With r²SCAN+rVV10, we obtain for C16H10O10Zn2 in P-1 a unit cell volume of 364.0 Å³ and a number of formula units Z of 1.
Calculations on KIn2NpCl6 in R3 with r²SCAN+rVV10 yield a unit cell volume (hexagonal axes) of 949.2 Å³ and a number of atoms in the cell of 30.
Calculations on ScIn3Cr2O12 in Amm2 with DFT (r2SCAN) yield a unit cell volume (Z = 2) of 438.4 Å³.
With DFT-PBE, we obtain for Tb2MnS4 in Cmc21 a unit cell volume (28 atoms) of 606.5 Å³.
With hybrid DFT (HSE06), we obtain for Cu7Pb in I4/mmm (remark: doubtful: it relaxed to a cell whose proportions differ from the given one's by over 8%) a unit cell volume of 219.5 Å³, a number of formula units Z of 2 and a volume per atom of 13.72 Å³.
With HSE06+D3, we obtain for HgHCO3 in P21/c a unit cell volume (24 atoms) of 313.7 Å³.
With rigid-ion Morse (force field), we obtain for MgSn2O5 in Cmcm a unit cell volume (32 atoms) of 415.6 Å³.
With hybrid DFT (HSE06), we obtain for HfTaSi in P4/nmm a unit cell volume of 106.6 Å³ and a number of atoms in the cell of 6.
Calculations on MgTi5O11 in Cmc21 with DFT (r2SCAN) yield a unit cell volume of 1602 Å³, a number of atoms in the cell of 136 and a volume per atom of 11.78 Å³.
With DFT (r2SCAN), we obtain for L10 AuCu a unit cell volume (2 atoms) of 29.06 Å³.
Calculations on Cs4RhO4 in C2/m with DFT-PBEsol yield a unit cell volume of 426.6 Å³ and a number of atoms in the cell of 18.
Calculations on Ti5Pt6Zn in Immm with DFT (r2SCAN) yield a unit cell volume of 364.3 Å³ and a number of atoms in the cell of 24.
Calculations on CaMgZnAl in F-43m with PET-MAD-S 1.6 (machine-learned potential) yield a unit cell volume of 339.0 Å³, a number of atoms in the cell of 16 and a volume per atom of 21.19 Å³.
Calculations on Ba4Cu2ZnMoO10 in Fmm2 with DFT (r2SCAN) yield a unit cell volume (Z = 4) of 1065 Å³.
Calculations on InAlTe2 in P-6m2 with vdW-DF-C09 yield a unit cell volume (8 atoms) of 265.3 Å³.
Calculations on ordered Mg0.5Cd0.25Zn0.25S in P-42m with DFT (r2SCAN) yield a unit cell volume (8 atoms) of 180.0 Å³.